{"formula": "OTi2Zr", "sg": "Cmmm, #65", "xc": "MACE-MPA-0 (machine-learned potential)", "unit cell volume (8 atoms) [Å³]": 119.4}
{"formula": "luzonite-type As4GaIn3", "sg": "P-43m, #215", "xc": "WC", "unit cell volume [Å³]": 218.4, "number of formula units Z": 1}